Computed values

Compound  Symmetry  Functional  Result
cuprite-type silver oxide  Pn-3m, No. 224  LDA  volume of the conventional unit cell 99.87 Å³; number of atoms in the cell 6; volume per atom 16.64 Å³
V2SrBa2O8  C2/m, No. 12  r2SCAN  volume of the conventional unit cell (Z = 2) 478.1 Å³
Sn2Cu3Co3  Amm2, No. 38  SevenNet-l3i5 (machine-learned potential)  volume of the conventional unit cell 217.0 Å³; number of formula units Z 2
c-zirconia  -  PBEsol  volume of the conventional unit cell 129.8 Å³; number of atoms in the cell 12
InZnIr4Sc8  C2/m, No. 12  PBEsol  volume of the conventional unit cell 531.2 Å³; number of atoms in the cell 28; volume per atom 18.97 Å³
TiTa4Ir5  P4/mmm  r2SCAN  volume of the conventional unit cell 156.2 Å³; number of atoms in the cell 10
Ga2Mn  P4/mmm, No. 123  r2SCAN  volume of the conventional unit cell 48.93 Å³; number of atoms in the cell 3
ZnMn2O4  I41/amd  r2SCAN+U  volume of the conventional unit cell (28 atoms) 303.2 Å³; volume per atom 10.83 Å³